Simulation summary

With r2SCAN meta-GGA, we obtain for CrAl8 (I4/mmm) (remark: doubtful) a unit-cell volume of 280.5 Å³ and a number of formula units Z of 2. Calculations on SnGe₃S₆Se₂ (R3̄m, no. 166) with PET-OMAD-S (machine-learned potential) yield a volume of the unit cell (hexagonal axes) of 738.9 Å³ and a number of formula units Z of 3. With MACE-MPA-0 (machine-learned potential), we obtain for Fe2Pt3Ni3 (P4mm) a unit cell volume (Z = 1) of 105.8 Å³ and a volume per atom of 13.23 Å³. Calculations on Hg3O2Cl2 (P21/c) with r2SCAN meta-GGA yield a cell volume of 277.6 Å³, a number of atoms in the cell of 14 and a volume per atom of 19.83 Å³. Calculations on LuFeO₃ (P6₃cm, no. 185) with r2SCAN meta-GGA yield a volume of the unit cell (30 atoms) of 358.8 Å³. Calculations on BaScN₃ (Pm3̄m, no. 221) with r2SCAN meta-GGA yield a cell volume V of 78.31 Å³ and a number of atoms in the cell of 5. Calculations on CoMn₇ (Fm3̄m, no. 225) with r2SCAN meta-GGA (remark: not the ground state; doubtful) yield a unit cell volume of 331.4 Å³ and a number of formula units Z of 4. With DFT (PBEsol), we obtain for Fr2TlAlF6 (Fm-3m) a cell volume V of 750.7 Å³, a number of formula units Z of 4 and a volume per atom of 18.77 Å³. Calculations on Mo4AlSnC2 (P-6m2) with r2SCAN meta-GGA yield a unit cell volume (Z = 1) of 112.1 Å³. With DFT (PBE), we obtain for TiSiO₄ (P3̄m1, no. 164) a unit cell volume (Z = 2) of 247.0 Å³ and a volume per atom of 20.58 Å³. Calculations on MoSTe (F4̄3m, no. 216) with mBEEF yield a volume of the conventional unit cell of 1085 Å³, a number of atoms in the cell of 48 and a volume per atom of 22.60 Å³. With r2SCAN meta-GGA, we obtain for ordered Na₀.₈Li₀.₂F (I4/mmm, no. 139) a unit cell volume of 228.6 Å³ and a number of atoms in the cell of 20.